Simulation summary

Formula	Space group	Method	Remark	Result
Ga$_{4}$STe$_{5}$	C2/m, monoclinic	MACE-MPA-0 (machine-learned potential)	-	E$_{f}$ -0.19 eV per atom
Li4Fe3Sn2V3O16	P1	r2SCAN+U	-	magnitude of the Fe spin magnetic moment with spin-orbit coupling 3.97 μB
Sr$_{2}$Pd$_{6}$AlAs	R-3m, rhombohedral	r²SCAN	-	average volume of strontium atoms by Bader partitioning 20.4 Å³; average volume of palladium atoms by Bader partitioning 24.1 Å³; average volume of aluminum atoms by Bader partitioning 7.2 Å³; average volume of arsenic atoms by Bader partitioning 18.3 Å³
CaSn$_{2}$O$_{3}$	Pnma, orthorhombic	r2SCAN + spin-orbit coupling	-	Seebeck coefficient at zero doping and 900 K with 1/τ(E) ∝ DOS(E) -927 uV/K
LiSbS2	R-3	r²SCAN	-	electron polaron coupling constant α 1.85; conduction-band polaron binding energy 64 meV; effective mass of the electron polaron 1.3 m0; valence-band Fröhlich constant 1.73; hole-polaron binding energy E$_{b}$ 60 meV; polaronic hole mass 1.2 m0
BaS$_{3}$	Aea2, orthorhombic	PET-OMAD-S (machine-learned potential)	-	E$_{f}$ -1.10 eV per atom
Nb$_{5}$VIr$_{2}$	P-4m2, tetragonal	r²SCAN	-	width of the energy range where the principal components of Re ε differ in sign 0.00 eV; mean imaginary part of the interband dielectric function from 800 to 2500 nm 63
K$_{2}$Pt(NO$_{2}$)$_{4}$Br$_{2}$	P2$_{1}$/c, monoclinic	r²SCAN	-	maximum phonon frequency 1545 cm-1; frequency of the highest longitudinal optical (LO) mode at the Γ point 1545 cm-1; ⟨ω$_{ph}$⟩ 446 cm-1; Debye temp. (from avg. phonon frequency) 855 K; width of the largest phonon bandgap 478 cm-1; energy of zero-point lattice vibrations 82.9 meV per atom
SrHfP$_{2}$	R-3m, rhombohedral	r²SCAN	-	shear modulus 57.4 GPa; Young modulus 140 GPa; Poisson's coefficient ν 0.22; ρ 5.99 g/cm^3; bulk modulus 82.9 GPa; elastic anisotropy index Aᵁ 0.63
Ni$_{4}$Sn$_{3}$Sb	Pmm2, orthorhombic	r²SCAN	-	bulk modulus 127 GPa
FeRuP	Pnma, orthorhombic	r²SCAN	-	plasma frequency ω$_{p}$ 1.59 eV; rms electron group velocity at E$_{F}$ 1.52 ×10⁵ m/s; product of resistivity and mean free path 32.0 ×10⁻¹⁶ Ω m²; ħω_p,min 1.48 eV; highest plasma frequency ω$_{p}$ in any direction 1.67 eV; ρλ product along the best axis 29.7 ×10⁻¹⁶ Ω m²
CdCl$_{2}$·H$_{2}$O	Cmcm, orthorhombic	r2SCAN+rVV10	-	ΔE(VB1–VB2) 0.20 eV
VAlGe	P4/nmm, tetragonal	r²SCAN	-	average volume of vanadium atoms by Bader partitioning 11.7 Å³; average volume of aluminum atoms by Bader partitioning 9.4 Å³; average volume of germanium atoms by Bader partitioning 25.0 Å³
Mg2Zn3Te2O3	P1	mTASK	-	theoretical direct band gap 2.238 eV
Cd$_{2}$Hg$_{3}$ZnS$_{6}$	Cm, monoclinic	PBEsol+D3	doubtful: it includes the strain energy of another functional's geometry	E$_{f}$ -0.48 eV per atom
YGe2	Cmmm	r²SCAN	-	worst-axis ρ$_{0λ}$ 37.3 ×10⁻¹⁶ Ω m²